orthorhombic PtSiZr [Pnma, #62] by r2SCAN+SOC (remark: The undoped crystal's own electrons and holes change the coefficient by 10 μV/K or more up to 10²¹ per cm³ at 300 K, up to 10²¹ at 600 K and up to 10²¹ at 900 K, and the second set's often at heavier doping and lower temperature too. Those values, of which some even have their sign reversed, hang on the overlap, and on giving electrons and holes the same relaxation time. HSE06 gives these bands no gap) → undoped Seebeck coefficient (a, 300 K) 31 μV/K, undoped Seebeck coefficient (a, 600 K) 58 μV/K, undoped Seebeck coefficient (a, 900 K) 44 μV/K, undoped Seebeck coefficient (b, 300 K) -23 μV/K, undoped Seebeck coefficient (b, 600 K) -30 μV/K, undoped Seebeck coefficient (b, 900 K) -31 μV/K
orthorhombic praseodymium cobaltate [Cmcm, #63], double counting: following, kelvin: 600 by PBEsol+DMFT at 600 K (remark: 4f levels left out) → magnetic ions' share of the states at the poorer edge of that gap 69 %
trigonal AgAlCl6Cs2 [P-3m1, #164] by HSE → calculated least direct gap 4.92 eV, calculated band gap with spin-orbit coupling 4.89 eV
hexagonal Ba3Ir2O9Zn [P63/mmc, #194] by r²SCAN → energy above hull 9 meV/atom, cohesive energy 5.10 eV/atom, density 8.16 g/cm³, formation energy with spin-orbit coupling -1.945 eV/atom
orthorhombic AlDy2Ni2 [Immm, #71] by r²SCAN → absorption of a small sphere in water (400 to 700 nm) 18 μm²/μm³, absorption of a small sphere in water (700 to 1350 nm) 5.3 μm²/μm³
TaSeS [R3m] by r2SCAN+rVV10 → formation energy -1.1 eV per atom
orthorhombic Ba3F10Hf [Cmcm, #63], Ba-on-Hf antisite by r2SCAN with HSE06 band edges → zero phonon line (electron capture at charge -1) 6.83 eV, relaxation energy (electron capture at charge -1) 0.80 eV, mean phonon energy (electron capture at charge -1) 39 meV, lower bound on the Huang Rhys factor (electron capture at charge -1) 20.4, emission peak if radiative (electron capture at charge -1) 6.03 eV
tetragonal AgNi2Sc [P4/mmm, #123] by r²SCAN → reflectance (450 nm) 58 %, reflectance (550 nm) 62 %, reflectance (633 nm) 63 %, reflectance (650 nm) 63 %
orthorhombic CoPt2Rh [Cmmm, #65] by r²SCAN → colour CIELAB (L*) 88, colour CIELAB (a*) 0.00, colour CIELAB (b*) 3, colour CIELAB (C*) 3
amorphous Mg/Hf-doped Al2O3 (9 cation % Mg and 6 cation % Hf) by r2SCAN with HSE06's shift (remark: a learned potential made the glass) → calculated Tauc gap 5.695 eV, refractive index at 633 nm 1.709
TlPdUSe3 [Cmcm] by HSE → calculated least direct gap 0.73 eV
tetragonal InScZn2 [P4/mmm, #123] by r²SCAN → plasma frequency 6.20 eV, rms Fermi velocity 6.82 ×10⁵ m/s, resistivity times mean free path 9.46 ×10⁻¹⁶ Ω m², lowest plasma frequency 5.92 eV, highest plasma frequency 6.71 eV, resistivity times mean free path along best axis 8.24 ×10⁻¹⁶ Ω m²
cubic Pt7Ru [Fm-3m, #225] by PET-OMAD-S (machine-learned potential) → lowest optical phonon at the zone centre (negative if imaginary) 92.59 cm⁻¹
monoclinic hexaindium heptasulfide [P21/m, #11], holes in the valence band by r2SCAN+SOC (remark: The undoped crystal's own electrons and holes change the coefficient by 10 μV/K or more up to 10¹⁸ per cm³ at 600 K and up to 10¹⁹ at 900 K, and the second set's often at heavier doping and lower temperature too. Those values, of which some even have their sign reversed, hang on the gap, and on giving electrons and holes the same relaxation time. r2SCAN usually makes a gap too narrow. HSE06 gives these bands a gap of 0.81 eV) → Seebeck coefficient at 900 K (doping 1e+19 per cm³) 246 μV/K, Seebeck coefficient at 900 K (doping 1e+20 per cm³) 170 μV/K, Seebeck coefficient at 900 K (doping 1e+21 per cm³) 58 μV/K
orthorhombic AlAsSi [Pmn21, #31], temperature: 300 by r²SCAN → lattice thermal conductivity along c at 300 K by the Boltzmann equation in r2SCAN 38.39 W/(m K)
Sr2Pd4Al5 [Pnma] by r²SCAN → states at the Fermi level 0.33 per eV per atom